DFT results

With r²SCAN+rVV10, we obtain for rock-salt BaS (Fm-3m) (at 600 K) a heat-carrier mean free path (median) of 45 nm, a median velocity of the phonons responsible for heat conduction of 2.0 km s⁻¹ and a median lifetime of heat-carrying phonons of 20 ps.
With r2SCAN, we obtain for gamma''-NbNi3 (I4/mmm) (at 300 K) a heat-carrier mean free path (median) of 20 nm, a median velocity of the phonons responsible for heat conduction of 2.7 km s⁻¹ and a median lifetime of heat-carrying phonons of 8.5 ps.
With r2SCAN, we obtain for rhombohedral Al4C3 (at 600 K) a heat-carrier mean free path (median) of 17 nm, a median velocity of the phonons responsible for heat conduction of 5.5 km s⁻¹ and a median lifetime of heat-carrying phonons of 2.9 ps.
Calculations on Sr2GdBiO6 (strontium gadolinium bismuth oxide) (P21/c) (at 600 K) with r2SCAN yield a heat-carrier mean free path (median) of 17 nm, a median velocity of the phonons responsible for heat conduction of 2.7 km s⁻¹ and a median lifetime of heat-carrying phonons of 5.2 ps.